First-principles data

r2SCAN meta-GGA gives the (031) intermetallic Ba8Pt5 surface [Amm2, #38] (top layer Ba, then Pt and Ba and, on the other side, top layer Ba, then Ba and Pt) an average surface energy of 0.44 J/m^2 and a mean surface stress (f_xx + f_yy)/2 (tension positive) of 0.2 N/m. r2SCAN+rVV10 predicts that the (001) La6SiSe3S2 surface [C2/m, #12] (top layer half a layer of S, then La, Se and La and, on the other side, top layer half a layer of S, then La, Se, La and Si) has an average surface energy of 1.20 J/m^2 and a mean surface stress (f_xx + f_yy)/2 (tension positive) of 0.4 N/m. r2SCAN meta-GGA predicts that the (011) intermetallic Y4PdAu3 surface [Pmm2, #25] (top layer Au, then Y, Y, Au and Pd and, on the other side, top layer Au, then Y) has an average surface energy of 1.38 J/m^2 and a mean surface stress (f_xx + f_yy)/2 (tension positive) of 0.4 N/m.